Calculated properties

Formula & Space group & Case & Theory & Remark & Result & lab value \\
\hline
AuBe5-type Cu5Zr & - & - & r²SCAN & - & real dielectric function ε1(633 nm) -4.0; imaginary part of the dielectric function at 633 nm 26 & - \\
orthorhombic LaNPRu2 & Cmcm, #63 & - & r²SCAN & - & interband ε2 at 0.5 eV 69; interband ε2 at 0.75 eV 44; interband ε2 at 1 eV 36; interband ε2 at 1.25 eV 27; interband ε2 at 1.5 eV 25; interband ε2 at 2 eV 21 & - \\
rhombohedral GaTe & R3m, #160 & - & r2SCAN+rVV10 & - & ΔE_hull 0.0 meV per atom; atomisation energy per atom 3.18 eV per atom; density 5.40 g cm⁻³; formation energy E_f calculated with spin–orbit coupling (SOC) -0.405 eV per atom & GaTe (C2/m): formation enthalpy -78.8 kJ/mol (298 K, calorimetry); GaTe (monoclinic, C2/m): density 5.44 g/cm³ \\
tetragonal GeIn4S3 & I4/mmm, #139 & under uniaxial strain of +1% in the [100] direction & PET-OMat-S (machine-learned potential) & without LO-TO splitting & highest optical phonon frequency at Γ 199 1/cm & - \\
trigonal Ir2Mg6Pd & P-3m1, #164 & - & r²SCAN & - & dip position in the reflection spectrum 470 nm; reflectivity at the dip wavelength 47 % & - \\
nevskite (BiSe) & - & - & r2SCAN+rVV10 & - & DOS(EF) (with SOC) 0.05 per eV per atom & - \\
tetragonal AlInZr2 & P4/mmm, #123 & -1% biaxial strain parallel to (100) & LDA & - & atomic volume 19.2 Å³ per atom & - \\
tetragonal CoCu3Sc4 & P4/mmm, #123 & - & r²SCAN & - & atomic volume 16.6 Å³ per atom & - \\
orthorhombic BrClCr2Te2 & Pmm2, #25 & - & r2SCAN+rVV10 & - & EFG Vzz (Br) -20.1 ×10²¹ V/m²; asymmetry parameter of the electric field gradient at Br 0.15; magnitude of the Br quadrupole coupling constant 150 MHz; maximum bromine nuclear quadrupole resonance (NQR) frequency 75.3 MHz; EFG Vzz (Cl) -9.04 ×10²¹ V/m²; asymmetry parameter of the electric field gradient at Cl 0.60 & - \\
monoclinic B3Ca4LaO10 & Cm, #8 & n-type conduction & r2SCAN + SOC & - & Seebeck coefficient at 600 K and a carrier concentration of 1e+18 cm⁻³ -639 uV/K; Seebeck coefficient at 600 K and a carrier concentration of 1e+19 cm⁻³ -442 uV/K; Seebeck coefficient at 600 K and a carrier concentration of 1e+20 cm⁻³ -250 uV/K; Seebeck coefficient at 600 K and a carrier concentration of 1e+21 cm⁻³ -70 uV/K & - \\
cubic SnTi3 & Pm-3m, #221 & +0.8% biaxial strain parallel to (001) & r²SCAN & - & atomic volume 18.0 Å³ per atom & - \\
AgC4NH3I & P-1 & - & r2SCAN+rVV10 & - & rigid-layer exfoliation energy 15.4 meV/Å²; bulk interlayer spacing 6.66 Å; minimum interlayer atom–atom distance 3.07 Å & - \\
dolomite-type B2MgO6Sn & - & - & r2SCAN, of the electrons alone, at long wavelengths & - & optical birefringence 0.123; n 1.781 & - \\
monoclinic MnNi2O8Pt & P2/m, #10 & T/K = 600 & r2SCAN+U & - & third- to second-order force ratio F3/F2 in percent at classical thermal displacements 20; 100 × τ_4ph⁻¹/τ_total⁻¹ for heat-carrying modes 7; wave-like tunneling share of κL in percent 7 & - \\
rhombohedral CaH12O12P6Sn & R-3, #148 & - & r2SCAN+rVV10 & - & C11 27.2 GPa; C12 8.7 GPa; C13 9.2 GPa; C33 48.8 GPa; C44 11.3 GPa; C14 -3.4 GPa & - \\
trigonal HfSeTe & P3m1, #156 & - & r2SCAN+rVV10 & - & enthalpy of formation -1.25 eV per atom & - \\
rhombohedral GeSi & R-3m, #166 & +0.75% biaxial strain parallel to (0001) & PBEsol on HSE06 bands + SOC & doubtful & isotropically averaged hole mobility (T = 300 K) 1922 cm² V⁻¹ s⁻¹; average hole mobility in the strained plane at 300 K 2414 cm² V⁻¹ s⁻¹; hole mobility μ⊥ at 300 K (perpendicular to the strain plane) 937.3 cm² V⁻¹ s⁻¹ & - \\
tetragonal Au3MnPd12 & P4/mmm, #123 & - & r²SCAN & - & Mn 3d electron count per atom (filled states) 5.4; band center ε_3d − EF of occupied Mn states -2.83 eV; Pd 4d electron count per atom (filled states) 9.3; band center ε_4d − EF of occupied Pd states -2.39 eV; Au 5d electron count per atom (filled states) 9.7; band center ε_5d − EF of occupied Au states -4.01 eV & - \\
hexagonal Ga2NiZr6 & P-62m, #189 & under an applied pressure of 4 GPa & r²SCAN & - & relative change in volume ΔV/V0 -3.262 % & - \\
cubic BaCaO6SeSr & F-43m, #216 & - & r²SCAN & signs depend on the cell's orientation & frequency-doubling coefficient d14 -0.53 pm/V & - \\
monoclinic As4La3Pd7 & C2/m, #12 & - & r²SCAN & - & real dielectric function ε1(633 nm) 4.4; imaginary part of the dielectric function at 633 nm 18 & - \\
orthorhombic RbRhS3U & Cmcm, #63 & - & r²SCAN & - & band center ε_5f − EF of occupied U states -1.01 eV; S 3p electron count per atom (filled states) 4.4; band center ε_3p − EF of occupied S states -3.60 eV & - \\
GaSnF5 & Immm & - & HSE06 & - & calculated smallest valence-to-conduction band separation at the same k-point 5.36 eV; calculated SOC-corrected band gap 4.29 eV; calculated minimum direct band gap with spin-orbit coupling 5.33 eV & - \\
ZrGe2(010) [Cmcm]/YOF(0001) [R-3m] & - & - & r2SCAN+rVV10 & - & d_min (film–substrate) 2.30 Å; interface dipole Δ 0.97 eV & - \\
orthorhombic CoGa2Ti8 & Immm, #71 & - & r²SCAN & - & EFG Vzz (Co) 7.19 ×10²¹ V/m²; asymmetry parameter of the electric field gradient at Co 0.35; magnitude of the Co quadrupole coupling constant 73.1 MHz; maximum cobalt nuclear quadrupole resonance (NQR) frequency 15.5 MHz; EFG Vzz (Ga) -2.39 ×10²¹ V/m²; asymmetry parameter of the electric field gradient at Ga 0.90 & - \\
tetragonal Au4SnSr2Zn3 & P-4m2, #115 & - & r²SCAN & - & density 9.60 g cm⁻³ & - \\
tetragonal BaBiCuP & P4/nmm, #129 & - & r2SCAN+rVV10 & - & closest Cu–P contact distance 2.43 Å; Bi–Bi nearest-neighbor distance 3.04 Å; closest Ba–Cu contact distance 3.32 Å & - \\
trigonal N3Sc2Y & P-3m1, #164 & scandium interstitial (Sc_i) & DD-RSH-CAM & further charges may be stable & trap level Et − Ev (+3/+2) 0.92 eV; trap depth Ec − Et (+3/+2) 0.00 eV; trap level Et − Ev (+2/+1) 0.92 eV; trap depth Ec − Et (+2/+1) 0.00 eV; trap level Et − Ev (+1/0) 0.92 eV; donor ionization energy (+1/0) 0.00 eV & - \\
monoclinic NiSeTe & Cm, #8 & - & r2SCAN+rVV10 & - & Ni 3d projected DOS at the Fermi level (states/eV per Ni atom) 0.40; Te 5s projected DOS at the Fermi level (states/eV per Te atom) 0.012; Te 5p projected DOS at the Fermi level (states/eV per Te atom) 0.41; Se 4p projected DOS at the Fermi level (states/eV per Se atom) 0.37 & - \\
tetragonal LaRu2Si2 & I4/mmm, #139 & - & r²SCAN & - & C11 261 GPa; C12 121 GPa; C13 67.2 GPa; C33 156 GPa; C44 74.9 GPa; C66 119 GPa & - \\
orthorhombic AgAlSSe & I2_12_12_1, #24 & p-type transport & r2SCAN + SOC & - & Seebeck coefficient at 300 K and a carrier concentration of 1e+18 cm⁻³ 618 uV/K; Seebeck coefficient at 300 K and a carrier concentration of 1e+19 cm⁻³ 423 uV/K; Seebeck coefficient at 300 K and a carrier concentration of 1e+20 cm⁻³ 251 uV/K; Seebeck coefficient at 300 K and a carrier concentration of 1e+21 cm⁻³ 135 uV/K & - \\
tetragonal Mn5O13Sr5 & P4/m, #83 & T/K = 600 & r2SCAN+U & - & phonon thermal conductivity 2.4 W/(m·K); lattice contribution to thermal conductivity in the isotopically pure limit 2.4 W/(m·K); lattice thermal conductivity including grain-boundary scattering (100 nm grains) 2.1 W/(m·K); lattice contribution to the thermal diffusivity 0.75 mm²/s; volumetric heat capacity at constant volume 3.17 MJ/(m³ K); heat-capacity-weighted relative anharmonic linewidth (% of phonon frequency) 5.2 & - \\